Calculated properties

Ca1 O3 Sn1 (Cmcm)
functional: PBEsol+D3(BJ)
unit cell volume: 238.5 Å³
number of atoms in the cell: 20
volume per atom: 11.93 Å³

ordered Ta0.5Nb0.5P (P3m1)
functional: PBEsol
unit cell volume: 75.22 Å³
number of atoms in the cell: 4
volume per atom: 18.80 Å³

Cs1 O8 Rh1 Se2 (P-3)
functional: r2SCAN
unit cell volume: 195.5 Å³
number of atoms in the cell: 12
volume per atom: 16.29 Å³

F1 H1 Na1 (C2/m)
functional: rev-vdW-DF2
unit cell volume (12 atoms): 156.2 Å³